Calculated properties

| Formula | Space group | Theory | Remark | Result |
|---|---|---|---|---|
| tetragonal Sc<sub>5</sub>Co<sub>4</sub>Pd | P4/mmm, No. 123 | MACE-MPA-0 (machine-learned potential) | - | conventional cell volume 158.0 Å³; number of atoms in the cell 10 |
| CaCuP | P63/mmc | r2SCAN+rVV10 | - | conventional cell volume 108.7 Å³; number of formula units Z 2 |
| Fr2Sn(NH2)6 | P-3 | r2SCAN | - | conventional cell volume (Z = 1) 253.7 Å³ |
| ZrPd4AuZn2 | R-3m | PET-MAD-S 1.6 (machine-learned potential) | - | conventional cell volume (hexagonal axes) 379.3 Å³; number of atoms in the cell 24; volume per atom 15.81 Å³ |
| orthorhombic Hf<sub>3</sub>CN<sub>2</sub> | Immm, No. 71 | optB86b-vdW | - | conventional cell volume (Z = 2) 141.9 Å³ |
| tetragonal SrAl<sub>2</sub>Te<sub>4</sub> | I422, No. 97 | PBEsol | - | conventional cell volume (14 atoms) 446.9 Å³; volume per atom 31.92 Å³ |
| orthorhombic ThRh | Pnma, No. 62 | r2SCAN | - | conventional cell volume (8 atoms) 186.0 Å³ |
| hexagonal ordered LaNiAs<sub>0.5</sub>P<sub>0.5</sub> | P-6m2, No. 187 | r2SCAN | - | conventional cell volume (6 atoms) 119.1 Å³ |
| trigonal AlSCl | P-3m1, No. 164 | optB86b-vdW | - | conventional cell volume (Z = 2) 140.4 Å³ |
| Fe11Si | Cmmm | r2SCAN | - | conventional cell volume 277.9 Å³; number of formula units Z 2 |
| monoclinic CdBiO<sub>2</sub>Cl | P2<sub>1</sub>/m, No. 11 | MACE-MPA-0+D3(BJ) (machine-learned potential) | - | conventional cell volume 190.8 Å³; number of atoms in the cell 10 |
| cubic K<sub>2</sub>Hg(CN)<sub>4</sub> | Fd-3m, No. 227 | HSEsol | - | conventional cell volume (Z = 8) 2082 Å³; volume per atom 23.66 Å³ |
| orthorhombic BaH(BH<sub>4</sub>) | Pmmn, No. 59 | r2SCAN | - | conventional cell volume (Z = 2) 155.3 Å³ |
| hexagonal Hf<sub>4</sub>AuAlC<sub>2</sub> | P-6m2, No. 187 | r2SCAN | - | conventional cell volume (Z = 1) 131.6 Å³ |
| monoclinic Sc<sub>5</sub>TaC<sub>4</sub> | C2/m, No. 12 | r2SCAN | - | conventional cell volume 297.0 Å³; number of atoms in the cell 20 |
| tetragonal Sr<sub>2</sub>CoPt<sub>3</sub>Si<sub>4</sub> | P-4m2, No. 115 | AM05 | - | conventional cell volume (Z = 1) 174.1 Å³; volume per atom 17.41 Å³ |
| Ru4Al9In3 | P2/m | PBEsol | - | conventional cell volume 289.8 Å³; number of formula units Z 1 |
| Cu2MgSiSeS3 | Pmn21 | r2SCAN+rVV10 | - | conventional cell volume 307.5 Å³; number of formula units Z 2 |
| rhombohedral LaBiPbSnO<sub>6</sub> | R3, No. 146 | r2SCAN | - | conventional cell volume (hexagonal axes, Z = 3) 468.5 Å³ |
| VS2I2 | P-1 | r2SCAN+rVV10 | - | conventional cell volume 276.1 Å³; number of atoms in the cell 10 |
| WTaC2 | R-3m | PBEsol | - | conventional cell volume (hexagonal axes, 12 atoms) 127.5 Å³ |
| GeBi2Sb2Te7 | P3m1 | rev-vdW-DF2 | - | conventional cell volume 389.6 Å³; number of formula units Z 1; volume per atom 32.47 Å³ |
| tetragonal ordered Cs<sub>0.5</sub>Rb<sub>0.5</sub> | P4/mmm, No. 123 | SCAN | doubtful: it relaxed to a cell whose proportions differ from the given one's by over 8% | conventional cell volume (2 atoms) 213.4 Å³ |
| tetragonal ordered BeSn<sub>0.5</sub>Si<sub>0.5</sub>P<sub>2</sub> | I-4, No. 82 | r2SCAN+rVV10 | - | conventional cell volume (16 atoms) 289.8 Å³; volume per atom 18.11 Å³ |